Compound  Space group  Method  Result
tetragonal GaPd₂Pt₂Fe₄Si₂Ge  I4mm  PBEsol  volume of the unit cell 316.8 Å³; number of atoms in the cell 24
CuZnS2  P3m1  r2SCAN  volume of the unit cell (4 atoms) 73.71 Å³; volume per atom 18.43 Å³
tetragonal Cs₂SI₄Br₂  I4/mmm  r2SCAN  volume of the unit cell 726.4 Å³; number of atoms in the cell 18; volume per atom 40.36 Å³
rhombohedral indium trifluoride  R-3c  PW91  volume of the unit cell (hexagonal axes, 24 atoms) 385.1 Å³; volume per atom 16.05 Å³
monoclinic HfTeSe₄  P2/m  r2SCAN+rVV10  volume of the unit cell 160.7 Å³; number of atoms in the cell 6; volume per atom 26.78 Å³
Ca3MgCu2  P4/mmm  HSE06  volume of the unit cell 157.9 Å³; number of formula units Z 1; volume per atom 26.32 Å³
orthorhombic intermetallic BaCaPb  Pnma  SevenNet-l3i5+D3(BJ) (machine-learned potential)  volume of the unit cell (Z = 4) 455.9 Å³
cubic intermetallic TiIrZnCu  F-43m  r2SCAN  volume of the unit cell 222.0 Å³; number of formula units Z 4; volume per atom 13.88 Å³